monoclinic At1 Br5 V2 (C2) | r²SCAN+U+rVV10 | energy above hull 85 meV/atom | density 4.86 g/cm³ | formation energy with spin-orbit coupling -0.876 eV/atom
orthorhombic Cl1 O2 Ra1 Sb1 (Cmcm) | hybrid DFT (HSE06) | calculated band gap 3.77 eV
ZrRu2 in contact with GaP(110) | DFT (r2SCAN) | interface energy 0.23 J/m²
double perovskite NaLa2TaO6 | optB88-vdW | calculated smallest direct gap 4.091 eV
orthorhombic Cu2 S3 Si1 (Cmc2_1) | DFT (r2SCAN) | largest Pockels coefficient 1.25 pm/V | largest n3r 28.5 pm/V | largest n3r over the permittivity along the field 3.13 pm/V
tetragonal As1 Ge1 Zr4 (P4/mcc) | DFT (r2SCAN) | colour CIELAB (L*) 77 | colour CIELAB (a*) 2 | colour CIELAB (b*) 3 | colour CIELAB (C*) 4
(001)-oriented orthorhombic niobium rhodium silicide NbRhSi surface (Pnma) | DFT (r2SCAN) | work function 4.03 eV
orthorhombic Ag2 F2 Hg1 S1 (Cmcm) | DFT (r2SCAN) | hole mass (along c) 1.1 m_e | hole mass (along a) 1.5 m_e | hole mass (along b) 6.2 m_e
monoclinic rubidium sodium thorium sulfide Rb3NaTh2S6 (C2/m), at T = 300 K | r²SCAN+rVV10 | lattice thermal conductivity 1.6 W/(m K) | isotopically pure lattice thermal conductivity 1.6 W/(m K) | lattice thermal conductivity in 100 nm grains 1.2 W/(m K) | lattice thermal diffusivity 1.2 mm²/s | isochoric heat capacity 1.35 MJ/(m³ K) | heat capacity weighted anharmonic linewidth percent of frequency 2.4
hexagonal Zr4Al3 intermetallic (P6/mmm) | DFT (r2SCAN) | volume 19.8 Å³/atom
trigonal La2MgZn6 intermetallic (P-3m1) | DFT (r2SCAN) | absorption of a small sphere in water (400 to 700 nm) 17 μm²/μm³ | absorption of a small sphere in water (700 to 1350 nm) 4.2 μm²/μm³
Li7Nb8O24 (P1), (001) surface, ending in O over O, O and 2 Nb, from the bulk band edges | DFT (r2SCAN) | surface electron affinity 6.32 eV
rhombohedral Al3 As3 In2 P2 (R3m), +1% (0001) biaxial strain, out-of-plane dimension fixed | DFT (PBEsol) | lowest optical phonon at the zone centre (negative if imaginary) 41.21 cm⁻¹
monoclinic barium yttrium gallium sulfide BaYGaS4 (P2_1/m), mobile electrons | HSE06 + spin-orbit coupling | Seebeck coefficient at 900 K (doping 1e+18 per cm³) -573 μV/K | Seebeck coefficient at 900 K (doping 1e+19 per cm³) -376 μV/K | Seebeck coefficient at 900 K (doping 1e+20 per cm³) -188 μV/K
HZO (P2_1) | DFT (r2SCAN) | refractive indices for light polarised (at θ = 2° from z and φ = 180° from x) 2.184 | refractive indices for light polarised (along b) 2.193 | refractive indices for light polarised (at θ = 88° from z and φ = 0° from x) 2.244
tetragonal As4 B1 Cd1 Zn2 (I-42m) | r²SCAN+rVV10 | calculated band gap 0.00 eV
monoclinic ScCuZn3 intermetallic (P2_1/m) | DFT (r2SCAN) | colour CIELAB (L*) 79 | colour CIELAB (a*) 3 | colour CIELAB (b*) 8 | colour CIELAB (C*) 9
monoclinic sodium chromium oxide NaCr3O8 (C2/m) | r²SCAN+U and HSE06 | highest polar longitudinal frequency 1066 cm-1
orthorhombic potassium samarium oxide K3SmO3 (Imma) | PBEsol, with HSE06's band energies | acoustic phonons' share of the electrons' resistance, to the nearest 5% 0.00 % | momentum relaxation time of electrons 11 fs | electron mobility from full matrix elements, along the best axis 33 cm²/(V s) | size of the Seebeck coefficient with 10¹⁸ electrons per cm³, by that model 370 μV/K | electrons' density-of-states mass on HSE06's bands 0.56 mₑ | weighted electron mobility, the mobility times the density-of-states mass to the power 3/2 13 cm²/(V s)
tetragonal Sc12RuAl3 intermetallic (P4/mmm) | DFT (r2SCAN) | Curie temperature 245 K | mean field temperature 325 K | Curie Weiss temperature 211 K | magnon bandwidth 182 meV
monoclinic NbFe2Pd6 intermetallic (C2/m) | r²SCAN + spin-orbit coupling | magnetic anisotropy constant 0.43 MJ/m³ | magnetic anisotropy energy 0.18 meV per magnetic atom | magnetic anisotropy field 1.8 T | magnetic hardness parameter 1.20 | bound on the energy product 76 kJ/m³ | spin magnetisation 0.62 T
hexagonal scandium zinc nitride Sc2ZnN (P6_3/mmc) | Meep, on r²SCAN | wire-grid extinction ratio at 248 nm 34.2 dB | wire-grid transmittance at 248 nm 44 %
tetragonal Hg1 Na1 P1 S4 (I-4) | r²SCAN+rVV10 shifted to the HSE06 gap | onset of direct absorption at 1 per μm 3.73 eV | calculated onset above band gap 0.40 eV | onset of direct absorption at 10 per μm 3.84 eV | direct absorption at 589 nm 0.00 per μm | efficiency of an ideal solar cell 0.5 μm thick by direct absorption 0.4 %
monoclinic Rh2Ir4In7Sn intermetallic (Pm) | PET-OMat-S (machine-learned potential) | shear modulus (Hill average) 31.73 GPa | Young's modulus (Hill average) 87.01 GPa | Poisson's ratio (Hill average) 0.371 | longitudinal speed of sound in a polycrystal 3.814 km/s | transverse speed of sound in a polycrystal 1.726 km/s | elastic Debye temperature 209.6 K